Calculations on B20 PtAl (P2_13, #198) with MEAM (force field) yield a unit cell volume (8 atoms) of 116.0 Å³ and a volume per atom of 14.50 Å³.